First-principles data

With DFT-PBE, we obtain for MoReTe$_{4}$ (P-6m2, #187) a magnetic moment per formula unit of 0.42 μB. With DFT (r2SCAN), we obtain for MgP$_{2}$ (Pna2$_{1}$, #33) a magnetic moment per formula unit of 0.00 μB. Calculations on CoFeVO$_{5}$ (Pnma, #62) with r²SCAN+U yield a magnetic moment per formula unit of 0.00 μB. Calculations on HoCu2In (Fm-3m) with DFT-PBEsol (remark: 4f moments left out) yield a magnetic moment per formula unit of 0.00 μB. With MVS, we obtain for scheelite-type HoVO$_{4}$ (remark: other calculations of this phase find no net moment) a magnetic moment per formula unit of 4.00 μB. Calculations on YPaAs$_{2}$ (P4/nmm, #129) with DFT (r2SCAN) (remark: the magnetic order is undecided) yield a magnetic moment per formula unit of 0.00 μB. With DFT (r2SCAN), we obtain for V$_{6}$PdGe (Pm-3, #200) a magnetic moment per formula unit of 0.00 μB. With r²SCAN+rVV10, we obtain for InCrSe$_{3}$ (R3m, #160) (remark: the magnetic order is undecided) a magnetic moment per formula unit of 3.0 μB. With OFR2, we obtain for Na2RuBr6 (R-3) (remark: another spin order may be lower) a magnetic moment per formula unit of 2.00 μB. With DFT (r2SCAN), we obtain for AgHgO$_{2}$ (P-1, #2) a magnetic moment per formula unit of 0.00 μB. With DFT (r2SCAN), we obtain for Mn$_{4}$FeCo$_{3}$ (Immm, #71) a magnetic moment per formula unit of 0.00 μB. With DFT (r2SCAN), we obtain for InN a magnetic moment per formula unit of 0.00 μB.